DFT-r2SCAN predicts that ScZr3 (Pmm2) has a B_0 of 85 GPa.
DFT-r2SCAN gives tetragonal TiNiCu (I4mm) a ⟨q_Bader⟩(Ti) of 1.41 e, a ⟨q_Bader⟩(Ni) of -0.81 e and a ⟨q_Bader⟩(Cu) of -0.60 e.